C$_{6}$H$_{9}$N$_{3}$O$_{2}$ [P2$_{1}$2$_{1}$2$_{1}$] / r2SCAN+rVV10 / Bader partial charge averaged over C sites 0.66 e / Bader partial charge averaged over H sites 0.27 e / Bader partial charge averaged over O sites -1.29 e / Bader partial charge averaged over N sites -1.28 e
C15H11FO [Cc] / r2SCAN+rVV10 / Bader partial charge averaged over C sites 0.07 e / Bader partial charge averaged over H sites 0.08 e / Bader partial charge averaged over O sites -1.19 e / Bader partial charge averaged over F sites -0.70 e
AsP$_{3}$ [Cm] / r2SCAN+rVV10 / Bader partial charge averaged over As sites 0.21 e / Bader partial charge averaged over P sites -0.07 e
DyGa$_{3}$ [P6$_{3}$/mmc] / r²SCAN / Bader partial charge averaged over Dy sites 1.42 e / Bader partial charge averaged over Ga sites -0.47 e
CuNi$_{2}$Te$_{4}$ [Fd$\bar{3}$m] / r²SCAN / Bader partial charge averaged over Cu sites 0.15 e / Bader partial charge averaged over Ni sites 0.13 e / Bader partial charge averaged over Te sites -0.11 e
AcAgHg$_{2}$F$_{8}$ [I$\bar{4}$m2] / r²SCAN / Bader partial charge averaged over Ag sites 0.81 e / Bader partial charge averaged over Hg sites 1.37 e / Bader partial charge averaged over Ac sites 2.49 e / Bader partial charge averaged over F sites -0.76 e
Cs$_{3}$Ba(AsO$_{4}$)$_{2}$ [C2/m] / r²SCAN / Bader partial charge averaged over Cs sites 0.87 e / Bader partial charge averaged over Ba sites 1.67 e / Bader partial charge averaged over As sites 2.76 e / Bader partial charge averaged over O sites -1.23 e
Ba$_{10}$Ge$_{7}$O$_{3}$ [P$\bar{6}$m2] / r²SCAN / Bader partial charge averaged over Ba sites 1.24 e / Bader partial charge averaged over Ge sites -1.11 e / Bader partial charge averaged over O sites -1.49 e
K3CeP2 [Ibam] / r2SCAN+rVV10 / Bader partial charge averaged over K sites 0.75 e / Bader partial charge averaged over Ce sites 1.49 e / Bader partial charge averaged over P sites -1.87 e
SrMgSi [Pnma] / r²SCAN / Bader partial charge averaged over Sr sites 1.31 e / Bader partial charge averaged over Mg sites 1.45 e / Bader partial charge averaged over Si sites -2.76 e
Ca$_{3}$Ga$_{2}$Bi$_{4}$ [C2/c] / r2SCAN+rVV10 / Bader partial charge averaged over Ca sites 1.40 e / Bader partial charge averaged over Ga sites 0.23 e / Bader partial charge averaged over Bi sites -1.16 e
AuHfN [R$\bar{3}$m] / r²SCAN / Bader partial charge averaged over Au sites -0.59 e / Bader partial charge averaged over Hf sites 2.32 e / Bader partial charge averaged over N sites -1.73 e
Cs$_{2}$TlLaF$_{6}$ [P2$_{1}$/c] / r²SCAN / Bader partial charge averaged over Cs sites 0.91 e / Bader partial charge averaged over Tl sites 0.87 e / Bader partial charge averaged over La sites 2.30 e / Bader partial charge averaged over F sites -0.83 e
Y$_{4}$ScAg [P4/mmm] / r²SCAN / Bader partial charge averaged over Y sites 0.69 e / Bader partial charge averaged over Sc sites -0.65 e / Bader partial charge averaged over Ag sites -1.74 e
MgZrPt2Sb2 [I-42d] / r²SCAN / Bader partial charge averaged over Mg sites 1.65 e / Bader partial charge averaged over Zr sites 1.76 e / Bader partial charge averaged over Pt sites -1.66 e / Bader partial charge averaged over Sb sites -0.04 e
KRuCl$_{4}$ [P$\bar{1}$] / r2SCAN+rVV10 / Bader partial charge averaged over K sites 0.88 e / Bader partial charge averaged over Ru sites 1.20 e / Bader partial charge averaged over Cl sites -0.52 e
YCrPaO$_{6}$ [P312] / r²SCAN / Bader partial charge averaged over Y sites 2.23 e / Bader partial charge averaged over Cr sites 2.06 e / Bader partial charge averaged over Pa sites 3.02 e / Bader partial charge averaged over O sites -1.22 e
TiV$_{2}$W$_{2}$ [P2$_{1}$/m] / r²SCAN / Bader partial charge averaged over Ti sites 1.13 e / Bader partial charge averaged over V sites 0.42 e / Bader partial charge averaged over W sites -0.99 e
RaNbO$_{3}$ [Pm$\bar{3}$m] / r²SCAN / Bader partial charge averaged over Ra sites 1.60 e / Bader partial charge averaged over Nb sites 2.45 e / Bader partial charge averaged over O sites -1.35 e
SrRhCuZn [R3m] / r²SCAN / Bader partial charge averaged over Sr sites 1.36 e / Bader partial charge averaged over Rh sites -1.05 e / Bader partial charge averaged over Cu sites -0.32 e / Bader partial charge averaged over Zn sites 0.01 e
C$_{14}$H$_{10}$N$_{4}$O$_{4}$ [P$\bar{1}$] / r2SCAN+rVV10 / Bader partial charge averaged over C sites 0.55 e / Bader partial charge averaged over H sites 0.24 e / Bader partial charge averaged over O sites -1.23 e / Bader partial charge averaged over N sites -1.30 e
K$_{6}$MnS$_{4}$ [P6$_{3}$mc] / r2SCAN+rVV10 / Bader partial charge averaged over K sites 0.78 e / Bader partial charge averaged over Mn sites 1.13 e / Bader partial charge averaged over S sites -1.46 e
GeTaTe$_{4}$ [Cmc2$_{1}$] / r2SCAN+rVV10 / Bader partial charge averaged over Ge sites 0.22 e / Bader partial charge averaged over Ta sites 1.38 e / Bader partial charge averaged over Te sites -0.40 e
SrAg$_{2}$ZrCl$_{8}$ [P$\bar{1}$] / r2SCAN+rVV10 / Bader partial charge averaged over Ag sites 0.61 e / Bader partial charge averaged over Sr sites 1.65 e / Bader partial charge averaged over Zr sites 2.45 e / Bader partial charge averaged over Cl sites -0.66 e
Y$_{2}$RhIrGa$_{4}$ [Amm2] / r²SCAN / Bader partial charge averaged over Y sites 1.71 e / Bader partial charge averaged over Rh sites -1.32 e / Bader partial charge averaged over Ir sites -1.70 e / Bader partial charge averaged over Ga sites -0.10 e
Rh$_{2}$AuSn$_{4}$ [R$\bar{3}$m] / r²SCAN / Bader partial charge averaged over Rh sites -0.86 e / Bader partial charge averaged over Au sites -0.70 e / Bader partial charge averaged over Sn sites 0.61 e
Y4CoPt3 [Pmm2] / r²SCAN / Bader partial charge averaged over Y sites 1.69 e / Bader partial charge averaged over Co sites -1.13 e / Bader partial charge averaged over Pt sites -1.87 e
Ag2SF [Imma] / r²SCAN / Bader partial charge averaged over Ag sites 0.68 e / Bader partial charge averaged over S sites -0.59 e / Bader partial charge averaged over F sites -0.77 e
K2PbCuCl6 [P21/c] / r2SCAN+U+rVV10 / Bader partial charge averaged over K sites 0.87 e / Bader partial charge averaged over Pb sites 1.32 e / Bader partial charge averaged over Cu sites 1.04 e / Bader partial charge averaged over Cl sites -0.68 e
Zr$_{2}$WB$_{6}$ [P6/mmm] / r²SCAN / Bader partial charge averaged over Zr sites 1.64 e / Bader partial charge averaged over W sites 0.99 e / Bader partial charge averaged over B sites -0.71 e
AgPuBr$_{6}$ [C2/m] / r2SCAN+rVV10 / Bader partial charge averaged over Ag sites 0.66 e / Bader partial charge averaged over Pu sites 2.03 e / Bader partial charge averaged over Br sites -0.45 e
HfZrBiSb [P$\bar{3}$m1] / r2SCAN+rVV10 / Bader partial charge averaged over Hf sites 1.45 e / Bader partial charge averaged over Zr sites 1.42 e / Bader partial charge averaged over Bi sites -1.25 e / Bader partial charge averaged over Sb sites -1.62 e